Calculated properties

| compound | space group | theory | result |
|---|---|---|---|
| RhSr2F7 | P21/c, #14 | DFT-r2SCAN | rhodium electric field gradient (Vzz) -2.88 ×10²¹ V/m²; EFG asymmetry parameter η at the Rh site 0.42 |
| CrSbS2 | R-3m, #166 | DFT-r2SCAN | chromium electric field gradient (Vzz) 1.14 ×10²¹ V/m²; EFG asymmetry parameter η at the Cr site 0.00; Cr quadrupolar coupling constant CQ (absolute value) 4.12 MHz; highest zero-field quadrupole resonance frequency of the Cr nuclei 2.06 MHz; antimony electric field gradient (Vzz) 27.2 ×10²¹ V/m²; EFG asymmetry parameter η at the Sb site 0.00 |
| ZnSr2O2BrCl | I4mm, #107 | DFT-r2SCAN | zinc electric field gradient (Vzz) 14.5 ×10²¹ V/m²; EFG asymmetry parameter η at the Zn site 0.00; Zn quadrupolar coupling constant CQ (absolute value) 42.9 MHz; highest zero-field quadrupole resonance frequency of the Zn nuclei 12.9 MHz; oxygen electric field gradient (Vzz) 5.81 ×10²¹ V/m²; EFG asymmetry parameter η at the O site 0.49 |
| Ca2NiWO6 | C2/m | r²SCAN+U | calcium electric field gradient (Vzz) -2.69 ×10²¹ V/m²; EFG asymmetry parameter η at the Ca site 0.46; Ca quadrupolar coupling constant CQ (absolute value) 2.65 MHz; highest zero-field quadrupole resonance frequency of the Ca nuclei 0.556 MHz; nickel electric field gradient (Vzz) 1.13 ×10²¹ V/m²; EFG asymmetry parameter η at the Ni site 0.00 |